First-principles data

DFT-r2SCAN run on Nb6MnGa2 in P-62m finished: first-neighbor distance r(Nb–Mn) = 2.49 Å, first-neighbor distance r(Nb–Ga) = 2.74 Å
DFT-r2SCAN run on sodium metaborate in R-3c finished: first-neighbor distance r(B–O) = 1.31 Å, first-neighbor distance r(Na–O) = 2.44 Å
DFT-r2SCAN run on In8PtLa2 in P4/mmm finished: first-neighbor distance r(Pt–In) = 2.81 Å, In–In nearest-neighbor distance = 2.99 Å, first-neighbor distance r(La–In) = 3.31 Å
DFT-r2SCAN run on AuAc4O7 in C2/m finished: first-neighbor distance r(Au–O) = 2.07 Å, first-neighbor distance r(Ac–O) = 2.38 Å
DFT-r2SCAN run on RhNi2Sb6 in P-31m finished: first-neighbor distance r(Ni–Sb) = 2.53 Å, first-neighbor distance r(Rh–Sb) = 2.65 Å
r²SCAN+U+rVV10 run on FeHgO3 in P21/m finished: first-neighbor distance r(Fe–O) = 1.83 Å, first-neighbor distance r(Hg–O) = 2.20 Å
DFT-r2SCAN run on Cu4Ti2Sc in I4/mmm finished: Cu–Cu nearest-neighbor distance = 2.56 Å, first-neighbor distance r(Ti–Cu) = 2.64 Å, first-neighbor distance r(Sc–Cu) = 2.71 Å
DFT-r2SCAN run on InAu3Mg in Cm finished: first-neighbor distance r(Mg–Au) = 2.77 Å, first-neighbor distance r(Au–In) = 2.84 Å
DFT-r2SCAN run on tetrarooseveltite (bismuth arsenate) finished: first-neighbor distance r(As–O) = 1.70 Å, first-neighbor distance r(Bi–O) = 2.42 Å
DFT-r2SCAN run on AlFe6Sc12 in Im-3 finished: Fe–Fe nearest-neighbor distance = 2.15 Å, first-neighbor distance r(Sc–Fe) = 2.55 Å, first-neighbor distance r(Sc–Al) = 3.16 Å
DFT-r2SCAN run on In2Pd9La in P4/mmm finished: Pd–Pd nearest-neighbor distance = 2.79 Å, first-neighbor distance r(Pd–In) = 2.80 Å, first-neighbor distance r(La–Pd) = 2.90 Å
DFT-r2SCAN run on La5In2Sn in I4/mcm finished: In–In nearest-neighbor distance = 3.16 Å, first-neighbor distance r(La–In) = 3.30 Å, first-neighbor distance r(La–Sn) = 3.39 Å